DFT results

Q: What does r²SCAN give for Cd2ScNbO6 (space group P21/c)?
A: The niobium electric field gradient (V<sub>zz</sub>) is 3.20 ×10²¹ V/m², the quadrupole asymmetry parameter for niobium is 0.40, the magnitude of the Nb quadrupole coupling constant is 24.7 MHz and the Nb NQR frequency ν<sub>NQR</sub> (highest line) is 4.07 MHz.

Q: What does r²SCAN give for Ti2RhGa (space group Cmmm)?
A: The titanium electric field gradient (V<sub>zz</sub>) is 2.32 ×10²¹ V/m², the quadrupole asymmetry parameter for titanium is 0.49, the magnitude of the Ti quadrupole coupling constant is 13.9 MHz, the Ti NQR frequency ν<sub>NQR</sub> (highest line) is 2.90 MHz, the rhodium electric field gradient (V<sub>zz</sub>) is -2.99 ×10²¹ V/m² and the quadrupole asymmetry parameter for rhodium is 0.00.

Task: estimate the r²SCAN result for Ge<sub>3</sub>MnV<sub>12</sub> (space group #47).
Answer: manganese electric field gradient (V<sub>zz</sub>) 0.51 ×10²¹ V/m², quadrupole asymmetry parameter for manganese 0.29, magnitude of the Mn quadrupole coupling constant 4.03 MHz and Mn NQR frequency ν<sub>NQR</sub> (highest line) 1.19 MHz

Q: What does r²SCAN give for CaRuRhAs2 (space group I-4m2)?
A: The arsenic electric field gradient (V<sub>zz</sub>) is -3.18 ×10²¹ V/m², the quadrupole asymmetry parameter for arsenic is 0.31, the magnitude of the As quadrupole coupling constant is 23.9 MHz and the As NQR frequency ν<sub>NQR</sub> (highest line) is 12.1 MHz.

Q: What does r²SCAN give for GaLa<sub>2</sub>Rh<sub>2</sub> (space group #15)?
A: The lanthanum electric field gradient (V<sub>zz</sub>) is 10.5 ×10²¹ V/m², the quadrupole asymmetry parameter for lanthanum is 0.92, the magnitude of the La quadrupole coupling constant is 52.4 MHz, the La NQR frequency ν<sub>NQR</sub> (highest line) is 10.2 MHz, the rhodium electric field gradient (V<sub>zz</sub>) is 14.8 ×10²¹ V/m² and the quadrupole asymmetry parameter for rhodium is 0.52.

Task: estimate the r²SCAN result for NdCuAl3 (space group I4mm).
Answer: copper electric field gradient (V<sub>zz</sub>) 0.82 ×10²¹ V/m², quadrupole asymmetry parameter for copper 0.00, magnitude of the Cu quadrupole coupling constant 4.34 MHz and Cu NQR frequency ν<sub>NQR</sub> (highest line) 2.17 MHz

Q: What does r²SCAN+rVV10 give for CeNa<sub>2</sub>PbSe<sub>4</sub> (space group #10)?
A: The lead electric field gradient (V<sub>zz</sub>) is 3.74 ×10²¹ V/m² and the quadrupole asymmetry parameter for lead is 0.23.

Q: What does r²SCAN give for Ba<sub>2</sub>CuS<sub>6</sub>Ta (space group #164)?
A: The sulfur electric field gradient (V<sub>zz</sub>) is 9.16 ×10²¹ V/m², the quadrupole asymmetry parameter for sulfur is 0.22, the magnitude of the S quadrupole coupling constant is 15.4 MHz and the S NQR frequency ν<sub>NQR</sub> (highest line) is 7.75 MHz.

Task: estimate the r²SCAN+rVV10 result for BiLa<sub>5</sub>Sb<sub>4</sub> (space group #166).
Answer: bismuth electric field gradient (V<sub>zz</sub>) 0.51 ×10²¹ V/m², quadrupole asymmetry parameter for bismuth 0.00, magnitude of the Bi quadrupole coupling constant 5.16 MHz and Bi NQR frequency ν<sub>NQR</sub> (highest line) 0.860 MHz

Task: estimate the r²SCAN+U result for CrIrF6 (space group R-3).
Answer: chromium electric field gradient (V<sub>zz</sub>) -0.49 ×10²¹ V/m², quadrupole asymmetry parameter for chromium 0.00, magnitude of the Cr quadrupole coupling constant 1.76 MHz, Cr NQR frequency ν<sub>NQR</sub> (highest line) 0.880 MHz, fluorine electric field gradient (V<sub>zz</sub>) 16.7 ×10²¹ V/m² and quadrupole asymmetry parameter for fluorine 0.40

Task: estimate the r²SCAN+U result for Na<sub>2</sub>NiO<sub>10</sub>Si<sub>4</sub> (space group #2).
Answer: nickel electric field gradient (V<sub>zz</sub>) 8.58 ×10²¹ V/m², quadrupole asymmetry parameter for nickel 0.16, magnitude of the Ni quadrupole coupling constant 33.6 MHz and Ni NQR frequency ν<sub>NQR</sub> (highest line) 16.9 MHz

Task: estimate the r²SCAN+rVV10 result for Cl<sub>6</sub>Te<sub>6</sub>Zr (space group #57).
Answer: zirconium electric field gradient (V<sub>zz</sub>) -4.66 ×10²¹ V/m², quadrupole asymmetry parameter for zirconium 0.23, magnitude of the Zr quadrupole coupling constant 19.8 MHz and Zr NQR frequency ν<sub>NQR</sub> (highest line) 5.88 MHz

Task: estimate the r²SCAN+U result for CaF<sub>8</sub>Na<sub>2</sub>Pu (space group #119).
Answer: calcium electric field gradient (V<sub>zz</sub>) 0.52 ×10²¹ V/m², quadrupole asymmetry parameter for calcium 0.51, magnitude of the Ca quadrupole coupling constant 0.514 MHz, Ca NQR frequency ν<sub>NQR</sub> (highest line) 0.107 MHz, fluorine electric field gradient (V<sub>zz</sub>) 4.60 ×10²¹ V/m² and quadrupole asymmetry parameter for fluorine 0.15

Q: What does r²SCAN+U give for BiFe<sub>2</sub>O<sub>6</sub>Sn (space group #1)?
A: The bismuth electric field gradient (V<sub>zz</sub>) is 7.48 ×10²¹ V/m², the quadrupole asymmetry parameter for bismuth is 0.81, the magnitude of the Bi quadrupole coupling constant is 76.3 MHz, the Bi NQR frequency ν<sub>NQR</sub> (highest line) is 12.0 MHz, the tin electric field gradient (V<sub>zz</sub>) is 3.45 ×10²¹ V/m² and the quadrupole asymmetry parameter for tin is 0.15.

Task: estimate the r²SCAN result for Ti6Sb2S (space group P-62m).
Answer: antimony electric field gradient (V<sub>zz</sub>) 4.22 ×10²¹ V/m², quadrupole asymmetry parameter for antimony 0.00, magnitude of the Sb quadrupole coupling constant 55.3 MHz, Sb NQR frequency ν<sub>NQR</sub> (highest line) 16.6 MHz, sulfur electric field gradient (V<sub>zz</sub>) -1.94 ×10²¹ V/m² and quadrupole asymmetry parameter for sulfur 0.00

Q: What does r²SCAN give for GaN<sub>4</sub>PZn<sub>2</sub> (space group #82)?
A: The gallium electric field gradient (V<sub>zz</sub>) is -2.45 ×10²¹ V/m², the quadrupole asymmetry parameter for gallium is 0.00, the magnitude of the Ga quadrupole coupling constant is 10.1 MHz, the Ga NQR frequency ν<sub>NQR</sub> (highest line) is 5.06 MHz, the phosphorus electric field gradient (V<sub>zz</sub>) is -0.21 ×10²¹ V/m² and the quadrupole asymmetry parameter for phosphorus is 0.00.